First-principles data

| Formula | Symmetry | Functional | Computed band gap [eV] |
|---|---|---|---|
| Ba3SrGa4Si4 | P-6m2 | PBEsol | 0.00 |